| compound | symmetry | functional | remark | result |
|---|---|---|---|---|
| cubic K₂NaAlF₆ (dipotassium sodium hexafluoroaluminate) | No. 225 | r2SCAN+U | - | unit cell volume (40 atoms) 528.4 Å³ |
| trigonal VNbSSe₃ | No. 156 | r2SCAN+rVV10 | doubtful | unit cell volume (Z = 1) 124.2 Å³ |
| trigonal Cd₂BaSb₂ | No. 164 | GGA-PBEsol | - | cell volume (Z = 1) 156.5 Å³ |
| tetragonal tin monoxide | - | LDA | - | cell volume V 66.55 Å³; number of formula units Z 2 |